Computed values

With DFT (PBEsol), we obtain for TiTa₄Nb₅ (space group P4/mmm, #123) a bulk modulus of 182 GPa.
Calculations on SrAg₂InSn (space group Imm2, #44) with DFT (r2SCAN) yield a bulk modulus of 54 GPa.
Calculations on SmMgGa (space group P6̄2m, #189) with DFT (r2SCAN) yield a bulk modulus of 62 GPa.
With DFT (r2SCAN), we obtain for MgPdAuGa (space group F-43m) a bulk modulus of 122 GPa.
Calculations on Pb₆GeO₈ (space group P6₃mc, #186) with DFT (r2SCAN) yield a bulk modulus of 30 GPa.
Calculations on Sr₃Pt₂Si₄ (space group C2/m, #12) with DFT (r2SCAN) yield a bulk modulus of 78 GPa.
With DFT (r2SCAN), we obtain for Zr2CdAl (space group P4/mmm) a bulk modulus of 98 GPa.
With DFT (r2SCAN), we obtain for Hf3WN4 (space group Pm-3m) a bulk modulus of 294 GPa.